First-principles data

Task: estimate the optB86b-vdW result for cubic FeIn$_4$ in Im$\bar{3}$m.
Answer: heat of formation 0.06 eV per atom

Task: estimate the RPA@r²SCAN result for monoclinic VCr$_2$ in C2/m.
Answer: heat of formation -0.08 eV per atom

Q: What does r2SCAN give for ScZn2In in Amm2?
A: The heat of formation is -0.31 eV per atom.

Q: What does HSE06 give for trigonal ordered PbHgSe$_{0.5}$S$_{1.5}$ in P3m1?
A: The heat of formation is -0.36 eV per atom.

Task: estimate the r2SCAN result for hexagonal Y$_3$Co$_2$Zn$_4$ in P$\bar{6}$.
Answer: heat of formation -0.22 eV per atom

Q: What does revTPSS give for CsMnBr3 in P63/mmc?
A: The heat of formation is -1.33 eV per atom.

Q: What does MACE-MPA-0 (machine-learned potential) give for monoclinic Hf$_3$Zr$_2$N$_4$ in C2/m?
A: The heat of formation is -1.64 eV per atom.

Task: estimate the PBEsol result for monoclinic AgAu$_5$Zn$_4$ in C2/m.
Answer: heat of formation -0.17 eV per atom